With r2SCAN+rVV10, we obtain for W2SeS2Te (space group Cm) (+1% uniaxial strain along [001]) a longest distance from W to its first shell of neighbours of 2.715 Å and a mean transverse strain of -0.211 %.